{"formula": "monoclinic Ba4EuPd3O12", "sg": "#12", "xc": "r2SCAN meta-GGA", "nearest neighbours (Pd–O) [Å]": 1.96, "nearest neighbours (Eu–O) [Å]": 2.19, "nearest neighbours (Ba–O) [Å]": 2.75}